DFT (r2SCAN) predicts that BaSbO3 (space group R-3) has a conventional cell volume (hexagonal axes) of 457.8 Å³ and a number of atoms in the cell of 30.
hybrid DFT (HSE06) predicts that Lu1 O4 Rb1 Si1 (space group P2₁, no. 4) has a conventional cell volume of 221.6 Å³ and a number of atoms in the cell of 14.
DFT-PBEsol gives Ca1 Mg1 N4 Sr2 Zn2 (space group Amm2, no. 38) a conventional cell volume of 332.6 Å³ and a number of formula units Z of 2.
DFT-PBEsol gives Br4 Ra1 Sr1 (space group R-3m, no. 166) a conventional cell volume (hexagonal axes) of 644.1 Å³, a number of atoms in the cell of 18 and a volume per atom of 35.78 Å³.
SCAN gives terbium tetraboride (TbB₄) (space group P4/mbm, no. 127) a conventional cell volume (Z = 4) of 201.0 Å³.
DFT-PBEsol gives Al31 C32 Rh1 V64 (space group P-6m2, no. 187) a conventional cell volume (Z = 1) of 1496 Å³.
hybrid DFT (HSE06) gives Ag1 As2 Ca1 Fe1 (space group P2₁/c, no. 14) a conventional cell volume (Z = 4) of 430.0 Å³.
DFT (LDA) gives La1 Si8 Sr3 (space group C222, no. 21) a conventional cell volume (Z = 2) of 512.6 Å³ and a volume per atom of 21.36 Å³.
DFT-PBEsol gives Co2 Fe4 Ni1 Pd1 (space group Amm2, no. 38) a conventional cell volume (16 atoms) of 184.9 Å³.
PET-MAD-S 1.6 (machine-learned potential) gives Ga1 Ir4 Mo1 Rh2 (space group P4/mmm, no. 123) a conventional cell volume of 113.1 Å³ and a number of formula units Z of 1.
DFT (r2SCAN) gives Ca1 Ni4 P3 (space group Pnma, no. 62) a conventional cell volume (Z = 4) of 449.0 Å³.
SevenNet-0 (machine-learned potential) gives Cd2 Hg1 Mg2 S6 Zn1 (space group Cm, no. 8) a conventional cell volume (Z = 2) of 582.5 Å³.
Stillinger-Weber (force field) predicts that Hg5 S3 Se2 (space group R3m, no. 160) has a conventional cell volume (hexagonal axes) of 788.3 Å³, a number of formula units Z of 3 and a volume per atom of 26.28 Å³.
SevenNet-l3i5 (machine-learned potential) predicts that titanium(IV) oxide-II (space group Pbcn, no. 60) has a conventional cell volume of 126.3 Å³ and a number of formula units Z of 4.
MACE-MPA-0 (machine-learned potential) gives Al6 As5 P1 (space group C2, no. 5) a conventional cell volume of 549.6 Å³ and a number of atoms in the cell of 24.
r²SCANh gives Li2 O2 Zn1 (space group Fdd2, no. 43) a conventional cell volume (Z = 8) of 386.8 Å³.